Pd2Si2Y (space group I4/mmm) | PBEsol+SOC | average DOS within approximately ±0.2 eV of the Fermi level 0.499 states/eV per atom
MoWC2 (space group R-3m) | DFT (LDA) | average DOS within approximately ±0.2 eV of the Fermi level 0.579 states/eV per atom | mean Fermi velocity ⟨vF⟩ 6.114 10⁵ m/s
Heusler Au2InZr (space group Fm-3m) | MS2 | average DOS within approximately ±0.2 eV of the Fermi level 0.331 states/eV per atom
AuCuSn2 (space group Pnnm), (010) surface, thickness t = 3.6 Å | DFT (PBEsol) | average DOS within approximately ±0.2 eV of the Fermi level 0.532 states/eV per atom
gamma AlTi | PW91 | average DOS within approximately ±0.2 eV of the Fermi level 0.901 states/eV per atom | mean Fermi velocity ⟨vF⟩ 3.713 10⁵ m/s
Ge2HfSi2Ti (space group F222) | DFT (LDA) | average DOS within approximately ±0.2 eV of the Fermi level 0.342 states/eV per atom
NaZn3 (space group Pm-3m) | DFT (PBEsol) (remark: doubtful) | average DOS within approximately ±0.2 eV of the Fermi level 0.320 states/eV per atom | mean Fermi velocity ⟨vF⟩ 11.69 10⁵ m/s
fcc Cu, biaxially strained by +2.25% in the (001) plane | DFT (PBEsol) | average DOS within approximately ±0.2 eV of the Fermi level 0.300 states/eV per atom | mean Fermi velocity ⟨vF⟩ 10.83 10⁵ m/s | polarization-averaged intraband plasma energy 9.018 eV | basal-plane Drude plasma energy ħω_p 9.030 eV | Drude plasma energy ħω_p along the c axis 8.994 eV | orientation-averaged ρλ product 6.578 10⁻¹⁶ Ω m²; vs observed: unstrained Cu (Fm-3m): plasma energy = 8.4 eV (300 K, infrared Drude fit), plasma energy = 9.3 eV (optical constants), plasma energy = 9.04 eV (unscreened Drude value)